Calculated properties

With r2SCAN meta-GGA, we obtain for Ag2SnSiS4 in Pmn2_1 (remark: signs depend on the cell's orientation) an electronic term of the EO tensor element r51 of 0.79 pm/V, an electronic term of the EO tensor element r13 of 0.63 pm/V, an electronic term of the EO tensor element r42 of 0.57 pm/V, an electronic term of the EO tensor element r23 of 0.63 pm/V and an electronic term of the EO tensor element r33 of -1.83 pm/V. With r2SCAN+rVV10, we obtain for C18H28N2O2 in P-1 a convex hull distance ΔE_hull of 120 meV/atom, an E_coh of 4.57 eV/atom and a mass per unit volume of 1.30 g/cc. With r2SCAN meta-GGA, we obtain for Heusler DyPd2Sn an occupation n_5d per Dy atom of 2.1, a mean energy of the filled dysprosium 5d states measured from the Fermi level of -2.95 eV, an occupation n_4d per Pd atom of 9.3, a mean energy of the filled palladium 4d states measured from the Fermi level of -3.26 eV, an occupation n_5s per Sn atom of 1.3 and a mean energy of the filled tin 5s states measured from the Fermi level of -7.91 eV. With r2SCAN meta-GGA, we obtain for SrPdSn in C2/m a plasma energy of 3.63 eV, a root-mean-square Fermi velocity of 5.28 ×10⁵ m/s, a ρλ of 21.8 ×10⁻¹⁶ Ω m², a lowest free-carrier plasma energy of 2.42 eV, a highest plasma frequency ωp in any direction of 4.41 eV and a best-axis ρλ of 14.8 ×10⁻¹⁶ Ω m². Calculations on La12Fe6Sn in Im-3 with r2SCAN meta-GGA yield a net magnetic moment μ of 0.00 μB/atom. Calculations on the (100) face of Sc2S2Se in Immm (film 11.1 angstroms in thickness) with HSE12s (remark: doubtful: it includes the strain energy of another functional's geometry) yield a surface energy of 1.05 J/m². With MS-PBEl, we obtain for Ge9Si2C in P3m1 a density of states N(E) averaged over approximately EF ± 0.4 eV of 0.082 states/eV per atom. Calculations on SrSn2F6 in C2/c with r2SCAN meta-GGA yield an electron band mass of 1.10 mₑ. With r2SCAN meta-GGA, we obtain for the (201) face of CsSbF4 in Pbam (terminated by half a layer of F over F, from the bulk band edges) a conduction band minimum below the vacuum level of 1.74 eV. Calculations on Cu2Mn3Sn(PO4)6 in P1 with r2SCAN+U shifted to the HSE06 gap yield a computed absorption onset relative to the band gap of 0.47 eV, a photon energy hν at the 10 per micron onset of direct absorption of 2.63 eV, an α at 589 nm (direct transitions only) of 0.00 per μm and a η_max of an ideal 0.5 μm thick solar cell (direct transitions only) of 13.0 %. With AMSET without the carriers' screening of phonons (r2SCAN's bands fitted to HSE06's, with spin-orbit coupling), we obtain for 1T-GeI2 a fraction of electron scattering due to polar phonons in the pure crystal at 900 K of 92 %, an AMSET peak σS² along the most favourable axis divided by σS² along the least favourable axis at equal n-type doping and 900 K of 1.6, an n-type PF_max at 900 K (AMSET, best axis) of 5.8 μW/(cm K²) and an AMSET n-type conductivity at 900 K for n = 10¹⁹ cm⁻³ of 11 S/cm. With r2SCAN+U, we obtain for TiVO4 in C2/m (at a temperature of 600 K) a κL along a of 4.6 W m-1 K-1, a κL along b of 5.6 W m-1 K-1 and a lattice thermal conductivity along the c axis of 3.8 W m-1 K-1. Calculations on cubic ZrAl3 with GGA-PBEsol yield a lowest zone-center optical phonon frequency (negative if imaginary) of 215.0 cm^-1. Calculations on La2O(CN2)2 in C2/c (at a temperature of 600 K) with r2SCAN meta-GGA yield a cubic anharmonic force as a percentage of the harmonic force at classical thermal displacements of 22, a percentage contribution of four-phonon processes to the scattering of heat-carrying phonons of 14 and a percent of lattice heat conduction due to interband phonon tunneling of 24. With r2SCAN+rVV10, we obtain for C17H20O in Cc a mean atomic volume of 8.4 Å^3/atom. With r2SCAN meta-GGA, we obtain for MgCdSi2P4 in I-4 a mass per unit volume of 3.13 g/cc, an energy above the convex hull of competing phases of -2 meV/atom and an E_coh of 3.62 eV/atom.